DFT results

rhombohedral LiIrBiAsO6 (R3, #146) / r²SCAN / unit-cell volume (hexagonal axes, Z = 3): 368.5 Å³
orthorhombic SrIn2S2Se2 (Cccm, #66) / SG4 / unit-cell volume: 749.3 Å³ / number of atoms in the cell: 28
monoclinic Sc15HfIrSi15O56 (C2, #5) / r²SCAN / unit-cell volume: 1632 Å³ / number of atoms in the cell: 176 / volume per atom: 9.270 Å³
cubic Tl3PoF (Pm-3m, #221) / r²SCAN / unit-cell volume (5 atoms): 150.1 Å³